Within DFT (LDA), SnHg3SeTe3 (space group P4/mmm, #123) is found to have a lowest optical phonon at the zone centre (negative if imaginary) of 11.18 cm⁻¹.
Within r2SCAN+U+rVV10, CdCl2-type MnCl2 is found to have an elastic constant (C11) of 68.7 GPa, an elastic constant (C12) of 21.7 GPa, an elastic constant (C13) of 10.4 GPa, an elastic constant (C33) of 26.0 GPa, an elastic constant (C44) of 6.6 GPa and an elastic constant (C14) of -1.7 GPa.
Within Boltzmann equation in r2SCAN, with Se's mass set to 127.6, ordered ZnSe0.75S0.25 (space group R3m, #160) (temperature: 300, mass of: Se, mass: 127.6) is found to have a share of the lattice thermal conductivity that is tunnelling between modes at 300 K by the Boltzmann equation in r2SCAN, with one element's mass changed of 1.37 %, a share of the heat-carrying phonons' scattering that is by four-phonon collisions at 300 K by the Boltzmann equation in r2SCAN, with one element's mass changed of 14.6 %, a free path beyond which half of the heat is carried at 300 K by the Boltzmann equation in r2SCAN, with one element's mass changed of 222.7 nm, a lattice thermal conductivity along a at 300 K by the Boltzmann equation in r2SCAN, with one element's mass changed of 15.37 W/(m K), a lattice thermal conductivity along b at 300 K by the Boltzmann equation in r2SCAN, with one element's mass changed of 15.37 W/(m K) and a lattice thermal conductivity along c at 300 K by the Boltzmann equation in r2SCAN, with one element's mass changed of 12.29 W/(m K).
Ru2TaZrSi2 (space group Pm, #6) was studied in DFT (r2SCAN), where its nearest neighbours (Ru–Si) equals 2.42 Å, its nearest neighbours (Ta–Si) equals 2.66 Å and its nearest neighbours (Zr–Si) equals 2.72 Å.
Within DFT-PBEsol, Nb3C (space group Cmcm, #63) is found to have a lowest optical phonon at the zone centre (negative if imaginary) of 132.1 cm⁻¹, an electron-phonon coupling constant λ of 0.484 and an electrons' mean free path at 300 K of 5.433 nm.
Within DFT (r2SCAN), Ni2Sb3 (space group P63/mmc, #194) is found to have a shear modulus of 30 GPa and a Young's modulus of 79 GPa.
Co4La3Si4Cl (space group I-4m2, #119) was studied in DFT (r2SCAN), where its volume equals 19.1 Å³ per atom.
Within r2SCAN+U+rVV10, Cu2FeI4 (space group I-42m) is found to have an energy above hull of 30 meV/atom, a density of 5.32 g/cm³ and a formation energy with spin-orbit coupling of -0.249 eV/atom.
Within DFT (r2SCAN), a (110)-oriented La3NTeSe surface (space group P21/m, #11) (7.6 Å thick film) is found to have a work function of 2.46 eV.
a (010)-oriented NbFeO4 surface (space group C2/m, #12) (NbFeO4-terminated, with NbFeO4 beneath, from the bulk band edges) was studied in hybrid DFT (HSE06), where its surface electron affinity equals 4.10 eV.
a (101)-oriented SnMgCu2Te4 surface (space group I-42m, #121) was studied in DFT (r2SCAN), where its surface energy equals 0.40 J/m².
wurtzite ZnO (space group P63mc) (+1.6% biaxial strain in the (10-10) plane, other dimensions held) was studied in DD-r2SCANH, where its calculated smallest direct gap equals 2.578 eV. Measurements on unstrained ZnO (P63mc) find a band gap of 3.35 eV (300 K).
a (100)-oriented Au4LaBa surface (space group I-4m2, #119) (8.4 Å thick film) was studied in hybrid DFT (HSE06) (remark: doubtful: it includes the strain energy of another functional's geometry), where its surface energy equals 0.70 J/m².
Within r2SCAN+rVV10 with HSE06 band edges, LaZn5 (10-10) [P6/mmm]/CaTiO3 (010) [Pnma] (remark: this method failed a lab check: a barrier's change between two metals on one substrate) is found to have an electron barrier of 0.192 eV and a hole barrier of 3.73 eV.
Within r2SCAN+rVV10, C22H12MnO8 (space group P-1, #2) (temp. 300 K) is found to have a median free path (heat carriers) of 14 nm, a median speed (heat carriers) of 2.8 km/s and a median lifetime (heat carriers) of 4.4 ps.
Within r2SCAN's bands fitted to HSE06's (with spin-orbit coupling), ZnSbO2Cl (space group P21/m, #11) is found to have a band gap of the bands used, in HSE06 with spin-orbit coupling of 3.87 eV.
Within SevenNet-l3i5 (machine-learned potential), SnMnO3 (space group R-3, #148) (lattice fixed to that of MgSnO3) is found to have a lowest optical phonon at the zone centre (negative if imaginary) of 127.8 cm⁻¹.
C14 Laves phase Au2K was studied in DFT (r2SCAN), where its mean Bader charge (K) equals 0.76 e and its mean Bader charge (Au) equals -0.38 e.
Within r2SCAN+rVV10, Gd2Ti2O7 (110) [Fd-3m] with a MgWO4 (110) [P2/c] overlayer is found to have a work of separation of 1.04 J/m², a shortest distance across of 1.79 Å and an interface dipole of 1.21 eV.
a TiAl contact to AlAs (110) was studied in r2SCAN with HSE06 band edges (remark: this method failed a lab check: a barrier's change between two contacts on one III–V crystal; this method failed a lab check: a barrier's change between two nitrides or other such compounds on Si or Ge), where its electron barrier equals 0.572 eV and its hole barrier equals 1.42 eV.
Within HSE06+D3, green phase CuGd2BaO5 (remark: in its own antiferromagnetic order) is found to have a net magnetic moment of 0.00 μB per atom.
TaAlCd2O6 (space group R-3, #148) was studied in DD-r2SCANH with spin-orbit coupling, where its excess of the least direct gap over the band gap by DD-r2SCANH equals 0.00 eV.
Within DFT (r2SCAN), VW2Mo (space group F-43m) is found to have a mean Bader charge (V) of 0.85 e, a mean Bader charge (W) of -0.38 e and a mean Bader charge (Mo) of -0.09 e.
Within DFT (r2SCAN), PdP2O6 (space group Pmna, #53) (temp. 600 K) is found to have a frequency below which heat is carried (50%) of 73 cm-1 and a frequency below which heat is carried (90%) of 226 cm-1.